[DFT (r2SCAN)] CuCo4S8 (F-43m, cubic): R(450 nm) = 47 %, R(550 nm) = 43 %, R(633 nm) = 37 %, R(650 nm) = 37 %
[DFT (r2SCAN)] PtCu5Al2 (Pbam, orthorhombic): R(450 nm) = 48 %, R(550 nm) = 55 %, R(633 nm) = 65 %, R(650 nm) = 68 %
[r2SCAN+rVV10] La2YMgO (P4/mmm, tetragonal): R(450 nm) = 55 %, R(550 nm) = 64 %, R(633 nm) = 62 %, R(650 nm) = 62 %
[DFT (r2SCAN)] PdPtZnGa (F-43m, cubic): R(450 nm) = 34 %, R(550 nm) = 52 %, R(633 nm) = 70 %, R(650 nm) = 73 %
[DFT (r2SCAN)] TaNiPtZn (F-43m, cubic): R(450 nm) = 47 %, R(550 nm) = 55 %, R(633 nm) = 51 %, R(650 nm) = 50 %
[DFT (r2SCAN)] CaZnAs2 (P4/nmm, tetragonal): R(450 nm) = 33 %, R(550 nm) = 23 %, R(633 nm) = 31 %, R(650 nm) = 36 %
[DFT (r2SCAN)] Mn3P (I-4, tetragonal): R(450 nm) = 48 %, R(550 nm) = 51 %, R(633 nm) = 54 %, R(650 nm) = 54 %
[DFT (r2SCAN)] La2AgAu4Si3 (P-4m2): R(450 nm) = 49 %, R(550 nm) = 51 %, R(633 nm) = 51 %, R(650 nm) = 50 %